Within BLYP, CaTiIrAl in P4222 (remark: doubtful: it includes the strain energy of another functional's geometry) is found to have a relative energy vs. F4̄3m ordering of 85.31 meV per atom.